DFT results

Mo$_{6}$AlGe in Pm$\bar{3}$; PET-OMAD-S (machine-learned potential); average linear thermal expansion coefficient at 300 K 6.075 10⁻⁶/K; Grüneisen constant γ at 300 K 1.655; constant-pressure heat capacity at 300 K 183.12 J/(mol K); absolute entropy at 298.15 K 211.28 J/(mol K)